Computed values

r2SCAN0 gives Ba3Gd2P4S16 (Pbcn) (at the r²SCAN equilibrium geometry) a computed band gap of 4.33 eV.
r2SCAN gives Cs3YF7 (Cm) an energy of formation of -3.25 eV/atom.
PBEsol predicts that NaRhSSe (R3m) has a bulk modulus of 65 GPa.
r2SCAN predicts that AgAl2Au2La (P-3m1) has a field gradient Vzz (Al) of 1.28 ×10²¹ V/m², a field gradient's asymmetry (Al) of 0.00, a quadrupole coupling size (Al) of 4.54 MHz and a highest NQR line (Al) of 1.36 MHz.
r2SCAN predicts that Ga2N3Ti5 (R-3m) has a volume of 12.2 Å³/atom.
r2SCAN+rVV10 gives TaRu(101) on a Bi2OS2(001) substrate (remark: this method failed a lab check: work of separation) a work of separation of 2.67 J/m².
r2SCAN gives Sr3Ga2Al4 (C2/m) a computed band gap of 0.00 eV.
r2SCAN predicts that Co2RbSe3 (Cmcm) has a net moment of 0.00 μB/atom.
r2SCAN predicts that N3Sc4Sn (P63/mmc) has a states at the Fermi level of 0.17 per eV per atom.
PBEsol+DMFT at 600 K with a fixed double counting, paramagnetic predicts that Nb6W5Rh (Immm) (double counting: fixed, kelvin: 600) has a paramagnet's gap by DMFT of 0.0 eV, a mass enhancement by DMFT of 1.04, an electronic heat capacity coefficient γ by DMFT, per formula unit of 15.5 mJ/(mol K²), a paramagnet's largest lasting local moment along one axis by DMFT of 0.00 μB and a largest instantaneous local moment along one axis by DMFT of 1.71 μB.
r2SCAN gives BaGe2PdSi (I4mm) a shear modulus of 41.9 GPa, a Young's modulus of 107 GPa, a Poisson ratio of 0.28, a density of 6.58 g/cm³, a hydrostatic bulk modulus of 80.1 GPa and a universal anisotropy index of 0.13.
r2SCAN predicts that Ca2CuIr (Amm2) has an absorption of a small sphere in water (400 to 700 nm) of 19 μm²/μm³ and an absorption of a small sphere in water (700 to 1350 nm) of 6.8 μm²/μm³.
r2SCAN gives Cd6O8Rh (Fm-3m) a colour CIELAB (L*) of 50, a colour CIELAB (a*) of -1, a colour CIELAB (b*) of -2 and a colour CIELAB (C*) of 2.
PET-MAD-S 1.6 (machine-learned potential) gives Na2PtSe2 (Cmc21) (+1.2% uniaxial strain along [010]) a lowest optical phonon at the zone centre (negative if imaginary) of 20.61 cm⁻¹.
r2SCAN+rVV10 with HSE06 band edges gives PbS(110)/Bi2O2Se(103) a valence offset (film less substrate) of 0.848 eV.
r2SCAN+U gives Fe(SeO4)F (C2/c) an electron mass (at 19° from the normal to the bc plane) of 3.3 m_e, an electron mass (along b) of 3.7 m_e and an electron mass (at 19° from c) of 15 m_e.
r2SCAN gives MnFePd6 (P4/mmm) a computed band gap of 0.00 eV.
r2SCAN+rVV10 predicts that Ba2Cs3Se6U (C2/m) (300 K) has a median free path (heat carriers) of 17 nm, a median speed (heat carriers) of 1.4 km/s and a median lifetime (heat carriers) of 11 ps.
r2SCAN gives Mg2NbN3 (Ccc2) a volume of 15.2 Å³/atom.
r2SCAN gives Mg2Si2AsP3 (C2) (at 300 K) a lattice thermal conductivity within one 100 nm grain (a) of 7.8 W/(m K), a lattice thermal conductivity within one 100 nm grain (b) of 7.8 W/(m K) and a lattice thermal conductivity within one 100 nm grain (c) of 8.7 W/(m K).
PET-MAD-S 1.6 (machine-learned potential) gives Ga2SSb2Se4Te (Cm) (remark: doubtful: it includes the strain energy of another functional's geometry) an energy of mixing from Sb2Ga2SSe5 and Sb2Ga2STe5 in the Cm structure of 8.326 meV/atom.
r2SCAN predicts that Ca3ZrSi2O9 (P21/c) has a highest polar longitudinal frequency of 1090 cm-1.
evGW0@r2SCAN gives AlB3N4 (P-4m2) (+3% uniaxial strain along [110]) a computed smallest direct gap of 5.012 eV.
r2SCAN+U gives Co2MgO8P2 (P21/c) an isochoric specific heat at 298 K of 0.650 J/(g K).